{"formula": "Co1 P1 Rh1", "sg": "#129", "xc": "r2SCAN+rVV10", "volume of the unit cell [Å³]": 69.94, "number of atoms in the cell": 6, "volume per atom [Å³]": 11.66}
{"formula": "Al1 Ga1 N5 Sc3", "sg": "#44", "xc": "rMS-RPBEl", "cell volume [Å³]": 215.1, "number of formula units Z": 2}
{"formula": "FeO2", "sg": "P42/mnm", "xc": "DFT-r2SCAN", "unit-cell volume [Å³]": 59.10, "number of formula units Z": 2, "volume per atom [Å³]": 9.850}
{"formula": "Cu3 Te2", "sg": "#11", "xc": "DFT-r2SCAN", "unit-cell volume [Å³]": 198.5, "number of atoms in the cell": 10}